GdTbO2S (P3m1, #156) / r2SCAN / mean electron mass 0.89 m_e
Mg4Zn2S4TeSe (Cm, #8) / PBEsol / mean electron mass 0.20 m_e
Rb2CdSnSe4 (I-42m, #121) / r2SCAN+rVV10 / mean electron mass 0.33 m_e
Na4HgBi2 (R-3m, #166) / r2SCAN+rVV10 / mean electron mass 0.14 m_e
CdAlNO (Pmc21, #26), on the lattice of ZnAlNO / LDA / mean electron mass 0.26 m_e
RbTlMgBr6 (P312, #149) / r2SCAN+rVV10 / mean electron mass 0.85 m_e
CaAt2 (calcium astatide) (P-3m1, #164), +2% biaxial strain in the (0001) plane / LDA (VWN) / mean electron mass 0.20 m_e
CuMn2InTe4 (I-42m, #121) / LDA (remark: doubtful) / mean electron mass 0.23 m_e
C6H6BClO2 (P21/c, #14) / r2SCAN+rVV10 / mean electron mass 3.70 m_e
TlMnBr2Cl (P4/mmm, #123) / r2SCAN+U+rVV10 / mean electron mass 0.36 m_e
PbCdSe2 (P63mc), -4.5% uniaxial strain along [11-20] / r2SCAN / mean electron mass 0.29 m_e
SrCuScTe3 (P21/m, #11) / r2SCAN+rVV10 / mean electron mass 0.54 m_e
Na2ZnGeS3Te (Cm) / WC / mean electron mass 0.22 m_e
ZnGePSb (Cc) / PBEsol (remark: doubtful) / mean electron mass 0.04 m_e
BiMg2MnO6 (Cmcm) / r2SCAN+U / mean electron mass 12.00 m_e
Ba3As2O8 (R-3m, #166), on the lattice of Ba3Nb2O8 / HSE06 / mean electron mass 0.39 m_e